IrOPY [#129] by r2SCAN -> volume 15.6 Å³ per atom
potassium trifluorostannate(II) [#62] by r2SCAN -> net magnetic moment 0.00 μB per atom
Sr2NiPd4As3 [P-4m2] by r2SCAN -> electrons per atom (filled shells, As 4p) 3.9, band centre from the Fermi level (filled shells, As 4p) -3.60 eV
Si$_{5}$Sn [#13], fixed GeSi$_{5}$ cell by OFR2 -> calculated smallest direct gap 0.227 eV
FeLiP [#129], nonmagnetic calculation by r2SCAN -> formation energy -0.54 eV per atom
Mg$_{2}$PtSc [#63] by r2SCAN -> reflectance (450 nm) 50 %, reflectance (550 nm) 56 %, reflectance (633 nm) 60 %, reflectance (650 nm) 61 %
In$_{2}$Lu [#191] by HSE06 (remark: doubtful: it includes the strain energy of another functional's geometry) -> formation energy -0.40 eV per atom
Au$_{2}$F$_{6}$Pd [#2] by r2SCAN+rVV10 and r2SCAN -> electron Frohlich coupling 1.18, electron polaron binding 52 meV, electron polaron mass 2.1 m_e, hole Frohlich coupling 1.70, hole polaron binding 76 meV, hole polaron mass 6.4 m_e
CrIr$_{2}$Mo [#139] by r2SCAN + SOC -> orbital moments (spins along c, Cr) 0.033 μB, orbital moments (spins along a, Mo) -0.008 μB, orbital moments (spins along a, Cr) 0.038 μB
C$_{14}$H$_{13}$CuN$_{5}$O$_{2}$ [#2] by r2SCAN+rVV10 -> net magnetic moment 0.00 μB per atom
ordered ZrSe$_{0.5}$S$_{1.5}$ [#12] by r2SCAN+rVV10 -> energy above hull 10 meV/atom, cohesive energy 5.71 eV/atom, density 4.09 g/cm³
CaMn3V4O12 [C2/m] by r2SCAN+U -> states at the Fermi level 0.049 per eV per atom
AgInSnSe4 [I-4] by HSE06 with spin-orbit coupling where it matters, at 300 K -> density-of-states mass of the electrons in HSE06 0.18 mₑ
Fe5Pt6Al [Cmmm] by r2SCAN -> magnetisation 1.24 T, spin polarisation at Fermi level -51 %
La$_{3}$RuZn [#2] by r2SCAN -> field gradient Vzz (Ru) -11.4 ×10²¹ V/m², field gradient's asymmetry (Ru) 0.64, quadrupole coupling size (Ru) 126 MHz, highest NQR line (Ru) 35.5 MHz, field gradient Vzz (Zn) -1.24 ×10²¹ V/m², field gradient's asymmetry (Zn) 0.81
BaEr$_{2}$Se$_{4}$ [#62], at T = 300 K by r2SCAN+rVV10 -> cubic forces at classical thermal displacements percent of harmonic 18, four phonon percent of heat carrying phonons scattering 5, tunnelling percent of conductivity 7